First-principles data

## CN₄Nb₄Ta (P3m1)
PET-OMAD-S (machine-learned potential) results
cell volume V (10 atoms): 107.8 Å³

## Li₄O₈SbV₃ (C2/m)
PBE+U results
volume of the conventional unit cell: 330.2 Å³
number of formula units Z: 2

## CrVO4-type GaPO4 (Cmcm)
r²SCAN0 results
conventional cell volume (24 atoms): 242.6 Å³

## WTi5 (C2/m)
DFT (PBEsol) results
volume of the unit cell: 195.8 Å³
number of formula units Z: 2

## rock-salt CrN (Fm-3m)
r²SCAN-L results
unit-cell volume: 71.12 Å³
number of atoms in the cell: 8

## HfTi3C4 (Pm-3m)
rSCAN results
conventional cell volume: 85.94 Å³
number of formula units Z: 1
volume per atom: 10.74 Å³

## CSi3 (P3m1)
DFT (r2SCAN) results
cell volume (4 atoms): 58.86 Å³

## Y5Hg4Tl (P4/mmm)
DFT (r2SCAN) results
unit cell volume: 257.5 Å³
number of formula units Z: 1

## CdO₁₀Sn₄Zn (Amm2)
DFT (PBEsol) results
cell volume V (32 atoms): 438.6 Å³

## chromium(III) phosphide (P6₃/mmc)
HSEsol results
volume of the unit cell: 46.04 Å³
number of formula units Z: 2

## GePd₃Sr (Imma)
PET-OMat-S (machine-learned potential) results
volume of the conventional unit cell: 427.4 Å³
number of atoms in the cell: 20

## HfNSiV (R3m)
DFT (PBEsol) results
volume of the unit cell (hexagonal axes, 12 atoms): 155.3 Å³

## AlSc₂ (P6₃/mmc)
rVV10 results
cell volume (Z = 2): 126.9 Å³

## hexagonal lanthanum sesquioxide (P3̄m1)
DFT (PBE) results
volume of the unit cell: 83.02 Å³
number of atoms in the cell: 5
volume per atom: 16.60 Å³

## brucite H₂MgO₂ (P3̄m1)
PET-OMat-S+D3(BJ) (machine-learned potential) results
unit cell volume: 39.55 Å³
number of atoms in the cell: 5

## AlCoCu₃ (I4mm)
SevenNet-0 (machine-learned potential) results
remark: doubtful: it relaxed to a cell whose proportions differ from the given one's by over 8%
conventional cell volume: 121.0 Å³
number of formula units Z: 2
volume per atom: 12.10 Å³

## Ni₃Zn (P4/mmm)
MACE-MPA-0 (machine-learned potential) results
cell volume (4 atoms): 45.94 Å³

## CdNa₂S₂ (P4̄m2)
DFT (r2SCAN) results
unit cell volume: 108.4 Å³
number of atoms in the cell: 5

## CGeV₂ MAX phase
r²SCAN+D3 results
volume of the conventional unit cell (8 atoms): 92.32 Å³

## KBrF2 (P63/mmc)
r²SCAN+D3(BJ) results
unit cell volume: 187.1 Å³
number of atoms in the cell: 8

## dirubidium disulfide (P6̄2m)
r²SCAN+rVV10 results
unit-cell volume (Z = 3): 406.2 Å³

## CaLaPt₂Sb₂ (P3̄m1)
DFT (r2SCAN) results
volume of the conventional unit cell (Z = 1): 150.2 Å³

## CoMnTa (Imma)
DFT (r2SCAN) results
unit cell volume: 161.0 Å³
number of atoms in the cell: 12

## BeHgS₂ (I4̄2d)
DFT (LDA) results
cell volume V (Z = 4): 293.4 Å³

## RuCo2NiAl4 (P4/mmm)
hybrid DFT (HSE06) results
remark: doubtful
unit cell volume: 98.37 Å³
number of atoms in the cell: 8
volume per atom: 12.30 Å³

## Au₈InZn₂ (C2/m)
MACE-MPA-0 (machine-learned potential) results
unit cell volume: 393.3 Å³
number of formula units Z: 2
volume per atom: 17.88 Å³

## B2 YAu (Pm-3m)
DFT (PBE) results
unit cell volume: 46.88 Å³
number of formula units Z: 1

## Lu2ScB3O9 (C2/c)
DFT (r2SCAN) results
volume of the unit cell: 607.2 Å³
number of atoms in the cell: 60

## PbYZr (P4/nmm)
optB88-vdW results
conventional cell volume: 162.0 Å³
number of atoms in the cell: 6

## lead selenohypodiphosphate (P2₁/c)
r²SCAN+rVV10 results
conventional cell volume: 520.4 Å³
number of atoms in the cell: 20
volume per atom: 26.02 Å³

## ScTe₁₀V (Amm2)
PBE+D3(BJ) results
unit cell volume (Z = 2): 742.3 Å³

## CsLaTe₃Zn (Cmcm)
r²SCAN+rVV10 results
unit-cell volume (Z = 4): 916.8 Å³